{"compound": "X2-lutetium oxyorthosilicate", "method": "r2SCAN+rVV10", "net moment [μB/atom]": 0.00}
{"compound": "Tl2PbCu(NO2)6", "space_group": "#69", "method": "DFT-r2SCAN", "net moment [μB/atom]": 0.05}
{"compound": "Ba4Cu2Sc2O9", "space_group": "#69", "method": "r2SCAN+U", "net moment [μB/atom]": 0.00}
{"compound": "ZrTa2Co9", "space_group": "#166", "method": "DFT-r2SCAN", "net moment [μB/atom]": 1.10}
{"compound": "YNi2B2C", "space_group": "I4/mmm", "method": "vdW-DF2", "net moment [μB/atom]": 0.00}
{"compound": "PdF2", "space_group": "Pa-3", "method": "DFT-r2SCAN", "net moment [μB/atom]": 0.00}
{"compound": "Sc2Zr", "space_group": "#63", "method": "DFT-r2SCAN", "net moment [μB/atom]": 0.20}
{"compound": "Ti2MnSe6", "space_group": "#12", "method": "DFT-PBEsol", "net moment [μB/atom]": 0.31}